DFT results

[r2SCAN with HSE06 band edges] orthorhombic perovskite calcium zirconate, Zr self-interstitial (Zr_i) (remark: further charges may be stable): number of unpaired electrons in the +4 charge state = 0.00, number of unpaired electrons in the +2 charge state = 0.00, number of unpaired electrons in the +1 charge state = 1
[r2SCAN+rVV10 with HSE06 band edges] Ge2P2S6 in Pc, As on S's site, site 2a at 0.2 0.07 0.34: number of unpaired electrons in the +2 charge state = 1, number of unpaired electrons in the +1 charge state = 0.00, number of unpaired electrons in the 0 charge state = 1, number of unpaired electrons in the -1 charge state = 0.00
[r2SCAN with HSE06 band edges] SrCa(CO3)2 in Pmc21, interstitial O: number of unpaired electrons in the +1 charge state = 1, number of unpaired electrons in the 0 charge state = 0.00, number of unpaired electrons in the -1 charge state = 1, number of unpaired electrons in the -2 charge state = 0.00
[r2SCAN with HSE06 band edges] MgZn2Se3 in Cc, Zn on Se's site, site 4a at 0.37 0.24 0.63 (remark: further charges may be stable): number of unpaired electrons in the +2 charge state = 0.00, number of unpaired electrons in the +1 charge state = 1, number of unpaired electrons in the 0 charge state = 0.00, number of unpaired electrons in the -1 charge state = 1
[r2SCAN with HSE06 band edges] tetragonal AlHg2AgS4 in I-42m, N at the S position (N_S): number of unpaired electrons in the +1 charge state = 0.00, number of unpaired electrons in the 0 charge state = 1, number of unpaired electrons in the -1 charge state = 0.00
[r2SCAN with HSE06 band edges] CsSm(CO3)2 in C2/c, interstitial Cs (remark: further charges may be stable): number of unpaired electrons in the +1 charge state = 0.00, number of unpaired electrons in the 0 charge state = 1
[r2SCAN with HSE06 band edges] ThOSe in P4/nmm, Se vacancy (remark: further charges may be stable): number of unpaired electrons in the +2 charge state = 0.00, number of unpaired electrons in the +1 charge state = 1
[r2SCAN with HSE06 band edges] monoclinic Nb2ZrZnO8 in P2, vanadium at the Zr position (remark: further charges may be stable): number of unpaired electrons in the +1 charge state = 0.00, number of unpaired electrons in the 0 charge state = 1, number of unpaired electrons in the -1 charge state = 2, number of unpaired electrons in the -2 charge state = 3
[r2SCAN with HSE06 band edges] H-type lanthanum disilicate, O vacancy defect (Vac_O), site 2i at 0.06 0.98 0.15 (remark: further charges may be stable): number of unpaired electrons in the +2 charge state = 0.00, number of unpaired electrons in the +1 charge state = 1, number of unpaired electrons in the 0 charge state = 0.00, number of unpaired electrons in the -1 charge state = 1, number of unpaired electrons in the -2 charge state = 0.00
[r2SCAN with HSE06 band edges] Rb2Ag4S3 in C2/m, V on Ag's site, site 4i at 0.48 0 0.87 (remark: further charges may be stable): number of unpaired electrons in the +3 charge state = 1, number of unpaired electrons in the +2 charge state = 2
[r2SCAN with HSE06 band edges] P4ON6 in Pnnm, C on N's site, site 4g at 0.1 0.14 0 (remark: further charges may be stable): number of unpaired electrons in the 0 charge state = 1, number of unpaired electrons in the -1 charge state = 0.00
[r2SCAN with HSE06 band edges] cubic Zn7MgSe8 in F-43m, Se self-interstitial (Se_i): number of unpaired electrons in the +2 charge state = 0.00, number of unpaired electrons in the +1 charge state = 1, number of unpaired electrons in the 0 charge state = 0.00
[r2SCAN+rVV10 with HSE06 band edges] δ-germanium disulfide, Cr at the Ge position (Cr_Ge) (remark: further charges may be stable): number of unpaired electrons in the +1 charge state = 1, number of unpaired electrons in the 0 charge state = 2, number of unpaired electrons in the -1 charge state = 3, number of unpaired electrons in the -2 charge state = 4
[r2SCAN with HSE06 band edges] orthorhombic CaSr3O4 in Cmmm, Sr vacancy defect (Vac_Sr), site 2a at 0 0 0 (remark: further charges may be stable): number of unpaired electrons in the -1 charge state = 1, number of unpaired electrons in the -2 charge state = 0.00
[r2SCAN with HSE06 band edges] cubic InAuZr in F-43m, Zr vacancy defect (Vac_Zr): number of unpaired electrons in the 0 charge state = 2, number of unpaired electrons in the -1 charge state = 3, number of unpaired electrons in the -2 charge state = 2, number of unpaired electrons in the -3 charge state = 1
[r2SCAN with HSE06 band edges] orthorhombic Na2RbBO3 in Pmmn, Cr at the Na position (Cr_Na): number of unpaired electrons in the +2 charge state = 3, number of unpaired electrons in the +1 charge state = 4, number of unpaired electrons in the 0 charge state = 5
[r2SCAN with HSE06 band edges] orthorhombic Pt3ZnO6 in Cmmm, O vacancy defect (Vac_O), site 8p at 0.21 0.37 0 (remark: further charges may be stable): number of unpaired electrons in the 0 charge state = 0.00, number of unpaired electrons in the -1 charge state = 1
[r2SCAN with HSE06 band edges] monoclinic silver metaphosphate in P2_1/c, O self-interstitial (O_i) (remark: further charges may be stable): number of unpaired electrons in the 0 charge state = 0.00, number of unpaired electrons in the -1 charge state = 1, number of unpaired electrons in the -2 charge state = 0.00
[r2SCAN with HSE06 band edges] tetragonal Al2CS in P-4m2, Fe at the Al position (Fe_Al): number of unpaired electrons in the +2 charge state = 3, number of unpaired electrons in the 0 charge state = 5
[r2SCAN with HSE06 band edges] GaVO4 in C2/m, interstitial Ga: number of unpaired electrons in the +3 charge state = 0.00, number of unpaired electrons in the +2 charge state = 1, number of unpaired electrons in the +1 charge state = 0.00, number of unpaired electrons in the 0 charge state = 1
[r2SCAN with HSE06 band edges] tetragonal BeCN2 in I-4m2, Si at the N position (Si_N): number of unpaired electrons in the +3 charge state = 0.00, number of unpaired electrons in the +2 charge state = 1, number of unpaired electrons in the +1 charge state = 0.00, number of unpaired electrons in the -1 charge state = 0.00
[r2SCAN with HSE06 band edges] GaLiSi2O6 clinopyroxene in C2/c, antisite Ga on the Li sublattice (Ga_Li) (remark: further charges may be stable; The perfect crystal gains by a distortion that a defect or a carrier set off in another calculation, so it is probably unstable at 0 K, and these numbers are for the undistorted form): number of unpaired electrons in the +2 charge state = 0.00, number of unpaired electrons in the +1 charge state = 1, number of unpaired electrons in the 0 charge state = 0.00
[r2SCAN with HSE06 band edges] cubic yttrium oxide, B at the Y position (B_Y), site 8a at 0 0 0 (remark: further charges may be stable): number of unpaired electrons in the +4 charge state = 0.00, number of unpaired electrons in the +1 charge state = 1, number of unpaired electrons in the 0 charge state = 0.00
[r2SCAN+rVV10 with HSE06 band edges] Cd3ZnTe4 in I-42m, interstitial Te: number of unpaired electrons in the +1 charge state = 1, number of unpaired electrons in the 0 charge state = 0.00
[r2SCAN+rVV10 with HSE06 band edges] monoclinic CdMg2Te3 in Cc, Mg vacancy defect (Vac_Mg), site 4a at 0 0.08 0 (remark: further charges may be stable): number of unpaired electrons in the +2 charge state = 0.00, number of unpaired electrons in the -1 charge state = 1, number of unpaired electrons in the -2 charge state = 0.00
[r2SCAN+rVV10 with HSE06 band edges] tetragonal Ga2GeTe in I-42d, Ga vacancy defect (Vac_Ga) (remark: further charges may be stable): number of unpaired electrons in the +1 charge state = 0.00, number of unpaired electrons in the -1 charge state = 0.00, number of unpaired electrons in the -2 charge state = 1, number of unpaired electrons in the -3 charge state = 0.00
[r2SCAN with HSE06 band edges] rhombohedral MgCsH3 in R-3m, Cu interstitial (Cu_i): number of unpaired electrons in the +3 charge state = 0.00, number of unpaired electrons in the +1 charge state = 0.00, number of unpaired electrons in the 0 charge state = 1
[r2SCAN with HSE06 band edges] La4Zr3O12 in P1, F on O's site, site 1a at 0.66 0.49 0.18: number of unpaired electrons in the +1 charge state = 0.00, number of unpaired electrons in the 0 charge state = 1, number of unpaired electrons in the -1 charge state = 0.00
[r2SCAN with HSE06 band edges] monoclinic ZrCaSi2O7 in C2, Si vacancy defect (Vac_Si): number of unpaired electrons in the +3 charge state = 1, number of unpaired electrons in the +2 charge state = 0.00, number of unpaired electrons in the +1 charge state = 1, number of unpaired electrons in the 0 charge state = 0.00, number of unpaired electrons in the -1 charge state = 1, number of unpaired electrons in the -2 charge state = 0.00
[r2SCAN with HSE06 band edges] B-niobium pentoxide in C2/c, C at the O position (C_O), site 8f at 0.11 0.45 0.97: number of unpaired electrons in the +4 charge state = 0.00, number of unpaired electrons in the +1 charge state = 1, number of unpaired electrons in the -2 charge state = 0.00
[r2SCAN with HSE06 band edges] rhombohedral Al3O3N in R-3m, C at the N position (C_N): number of unpaired electrons in the +3 charge state = 0.00, number of unpaired electrons in the +1 charge state = 2, number of unpaired electrons in the 0 charge state = 1, number of unpaired electrons in the -1 charge state = 0.00
[r2SCAN with HSE06 band edges] monoclinic MgTi2O10P2 in P2_1/c, Nb at the Ti position (Nb_Ti) (remark: further charges may be stable): number of unpaired electrons in the +1 charge state = 0.00, number of unpaired electrons in the 0 charge state = 1